DFT results

compound  symmetry  method  result
chalcopyrite magnesium silicon arsenide  -  PET-MAD-S 1.6 (machine-learned potential)  cell volume V 375.3 Å³; number of atoms in the cell 16
Sn8SSe4Te3  Pm  rev-vdW-DF2  unit-cell volume 463.2 Å³; number of formula units Z 1
BaLi2GeO4  I-42m  HSE  volume of the conventional unit cell (16 atoms) 207.5 Å³
CdTiO3 (cadmium titanate)  R3c  optB88-vdW  cell volume (hexagonal axes) 346.6 Å³; number of formula units Z 6